First-principles data

1. MgInRhO4 (P4122): GW (G0W0 from r2SCAN) quasiparticle weight at the valence band maximum 0.73, quasiparticle weight at the conduction band minimum 0.80
2. tetragonal La5InS8 (I-4): GW (G0W0 from r2SCAN) quasiparticle weight at the valence band maximum 0.77, quasiparticle weight at the conduction band minimum 0.77
3. orthorhombic NaLa(CO3)2 (Pmc2_1): GW (G0W0 from r2SCAN) quasiparticle weight at the valence band maximum 0.79, quasiparticle weight at the conduction band minimum 0.82
4. triclinic CuTiO3 (P-1): GW (G0W0 from r2SCAN) quasiparticle weight at the valence band maximum 0.70, quasiparticle weight at the conduction band minimum 0.67
5. orthorhombic CdZnO2 (Pmn2_1): GW (G0W0 from r2SCAN) quasiparticle weight at the valence band maximum 0.69, quasiparticle weight at the conduction band minimum 0.76